{"formula": "NiFe2O4 (spinel, Fd-3m, Z = 8, powder, XRD)", "source": "measured", "volume of the conventional unit cell [Å³]": 580.7}